WMoSe4 (P-6m2) / r²SCAN+rVV10 / elastic compliance sum S11 + S12 at 0 K 4.36 1/TPa / s13(0 K) -1.37 1/TPa / s33(0 K) 24.5 1/TPa
Hf2Ge (I4/mcm) / r2SCAN / elastic compliance sum S11 + S12 at 0 K 3.43 1/TPa / s13(0 K) -1.05 1/TPa / s33(0 K) 4.51 1/TPa